Simulation summary

With PET-OMat-S (machine-learned potential), we obtain for Fe2CoMnB4 in #6 a unit cell volume (8 atoms) of 64.18 Å³ and a volume per atom of 8.022 Å³.
With r²SCAN+D3(BJ), we obtain for Te2O3F2 in #2 a unit cell volume of 201.3 Å³ and a number of formula units Z of 2.
With DFT-PBEsol, we obtain for NiCoSn4 in #97 a cell volume V of 215.8 Å³, a number of atoms in the cell of 12 and a volume per atom of 17.98 Å³.
With DFT (r2SCAN), we obtain for Pt5Cd2AlSi7 in #35 a unit cell volume of 1005 Å³, a number of atoms in the cell of 60 and a volume per atom of 16.75 Å³.
With DFT (r2SCAN), we obtain for GeSiO4 in P3121 a volume of the conventional unit cell of 234.7 Å³, a number of formula units Z of 3 and a volume per atom of 13.04 Å³.
With DFT (r2SCAN), we obtain for Sr2LaNbO6 in #14 a conventional cell volume of 301.2 Å³, a number of formula units Z of 2 and a volume per atom of 15.06 Å³.
With DFT (r2SCAN), we obtain for HfTaN3 in #63 a volume of the conventional unit cell (20 atoms) of 220.4 Å³.
With DFT-PBEsol, we obtain for TiCo2NiSi5 in #156 a cell volume of 118.0 Å³ and a number of formula units Z of 1.
Calculations on Li2GaScO4 in #82 with DFT-PBEsol yield a unit cell volume (16 atoms) of 184.0 Å³.
Calculations on Li2In2SiS6 in Cc with DFT (r2SCAN) yield a conventional cell volume (Z = 4) of 983.4 Å³ and a volume per atom of 22.35 Å³.
Calculations on PtAgZn2 in #225 with hybrid DFT (HSE06) yield a unit cell volume of 240.5 Å³ and a number of atoms in the cell of 16.
With PET-OMat-S (machine-learned potential), we obtain for InTe in #194 a cell volume V of 126.1 Å³, a number of atoms in the cell of 4 and a volume per atom of 31.53 Å³.
With hybrid DFT (HSE06), we obtain for Mg2GeO4 in Imma a volume of the conventional unit cell of 288.4 Å³, a number of atoms in the cell of 28 and a volume per atom of 10.30 Å³.
With DFT (r2SCAN), we obtain for Cs3SrTlPb3 in P21/m a volume of the conventional unit cell (16 atoms) of 766.9 Å³.
Calculations on CaAl2As2 in R-3m with DFT (r2SCAN) yield a unit cell volume (hexagonal axes) of 349.1 Å³ and a number of atoms in the cell of 15.
With hybrid DFT (HSE06), we obtain for SrCu2 in #191 a conventional cell volume (3 atoms) of 69.36 Å³.
With DFT (r2SCAN), we obtain for Y2MgRu2 in #139 a cell volume of 210.5 Å³ and a number of atoms in the cell of 10.
With DFT (r2SCAN), we obtain for MnGa2Al6 in #174 a volume of the unit cell of 140.6 Å³ and a number of atoms in the cell of 9.
Calculations on SnWO5 in Pm with CHGNet 0.3.0 (machine-learned potential) yield a volume of the conventional unit cell (Z = 1) of 99.17 Å³.
With r²SCAN+rVV10, we obtain for Sn2Ge2Sb5 in #164 a unit cell volume (Z = 8) of 2142 Å³.
With DFT (r2SCAN), we obtain for Sc6NbO12 in R-3 a volume of the conventional unit cell (hexagonal axes, Z = 3) of 650.9 Å³.
Calculations on CdGa2Te4 in P-42m with DFT (r2SCAN) yield a cell volume (Z = 1) of 229.5 Å³.
With MACE-MPA-0 (machine-learned potential), we obtain for Co4Ni2AlIn5 in #139 a conventional cell volume of 355.5 Å³ and a number of atoms in the cell of 24.
Calculations on Mn2Pd3Cu in #123 with BEEF-vdW yield a volume of the unit cell of 89.44 Å³ and a number of formula units Z of 1.